Computed values

According to r2SCAN+rVV10, 2H-NbSe2 (space group P63/mmc) (remark: the magnetic order is undecided) has a magnetic moment of 0.29 μB/atom. At the GGA-PBEsol level, rock-salt LiF (remark: doubtful) shows a hole mass (harmonic mean over directions) of 2.294 m_e. According to r2SCAN+U, MnVO4 (space group P-1) has a density of 4.63 g/cm³. At the PET-OMAD-S (machine-learned potential) level, a free-standing 2D crystal of ordered NbS0.5TeSe0.5 shows an energy of mixing from Nb2SSe3 and Nb2STe3 as such sheets of -8.369 meV/atom.